At the r2SCAN+rVV10 level, Zr(OH)₂S (No. 99) shows a volume of 11.6 Å³ per atom.